DFT results

antiperovskite Er₃AlC, p-type carriers | r²SCAN + spin-orbit coupling (remark: The undoped crystal's own electrons and holes change the coefficient by 10 μV/K or more up to 10²⁰ per cm³ at 300 K, up to 10²¹ at 600 K and up to 10²¹ at 900 K, and the second set's often at heavier doping and lower temperature too. Those values, of which some even have their sign reversed, hang on the overlap, and on giving electrons and holes the same relaxation time. r2SCAN can close a real gap. In the DFT code and without spin-orbit coupling, HSE06 gives these bands no gap) | Seebeck coefficient at 300 K and a carrier concentration of 1e+18 cm⁻³: -34 μV K⁻¹ | Seebeck coefficient at 300 K and a carrier concentration of 1e+19 cm⁻³: -32 μV K⁻¹ | Seebeck coefficient at 300 K and a carrier concentration of 1e+20 cm⁻³: -15 μV K⁻¹ | Seebeck coefficient at 300 K and a carrier concentration of 1e+21 cm⁻³: 49 μV K⁻¹